Calculated properties

Formula; Space group; Functional; Result; experiment
Ca-Be compound CaBe13; Fm-3c; r²SCAN+rVV10; "density 1.95 g/cm³; energy above competing phases -70 meV/atom; cohesive energy 3.87 eV/atom; states at Fermi level 0.10 per eV per atom"; density 1.904 g/cm³ (X-ray density)
cesium lead nickel chloride Cs2PbNiCl6; Fm-3m; r²SCAN+rVV10; "density 4.33 g/cm³; energy above competing phases 20 meV/atom; cohesive energy 3.48 eV/atom"; -
BaSbSe2F; P21/m; r²SCAN+rVV10; "density 5.53 g/cm³; energy above competing phases 20 meV/atom; cohesive energy 4.18 eV/atom"; -
strontium niobium molybdenum oxide Sr2NbMoO6; P21/c; r²SCAN; "density 5.89 g/cm³; cohesive energy 6.19 eV/atom"; -
InCrO3; Pnma; r²SCAN+U; "density 6.78 g/cm³; energy above competing phases 39 meV/atom"; -
Ni3Si; Pm-3m; GGA-PBE; "density 7.87 g/cm³; energy above competing phases -20 meV/atom; cohesive energy 5.16 eV/atom; states at Fermi level 0.51 per eV per atom"; density 7.87 g/cm³ (cubic, calculated from X-ray lattice constants)
SnCsI2Cl; Pnma; r²SCAN+rVV10; "density 4.36 g/cm³; energy above competing phases 22 meV/atom; cohesive energy 2.96 eV/atom"; -
cesium gold chromium chloride Cs2AuCrCl6; Fm-3m; r²SCAN+U+rVV10; "density 4.63 g/cm³; energy above competing phases 96 meV/atom"; -